DFT results

1. Na₂AuBi (Cmcm, #63): r²SCAN+rVV10 average volume of sodium atoms by Bader partitioning 10.6 Å^3, average volume of gold atoms by Bader partitioning 34.5 Å^3, average volume of bismuth atoms by Bader partitioning 48.3 Å^3
2. BaYSi4 (Pbam): r2SCAN meta-GGA average volume of barium atoms by Bader partitioning 26.8 Å^3, average volume of yttrium atoms by Bader partitioning 16.4 Å^3, average volume of silicon atoms by Bader partitioning 23.5 Å^3